DFT results

At the PBEsol level, CsScO₂ in R3̄m shows a formation energy of -2.67 eV/atom.
At the HSE06 level, CdSiAsP in I2₁2₁2₁ shows a formation energy of -0.23 eV/atom.
According to r²SCAN, HfFe₄Sn in F4̄3m has a formation energy of -0.12 eV/atom.
According to r²SCAN, Sr2CaBN3 in P4/mmm has a formation energy of -1.18 eV/atom.
At the r2SCAN+rVV10 level, Na3USn2Se6 in C2/m shows a formation energy of -1.11 eV/atom.
According to r²SCAN, FrCuO2 in Cmcm has a formation energy of -1.10 eV/atom.
According to PBEsol, LiGa₃As₂Se₂ in P4̄m2 has a formation energy of -0.59 eV/atom.
According to PBEsol, InAuSb in F4̄3m has a formation energy of -0.07 eV/atom.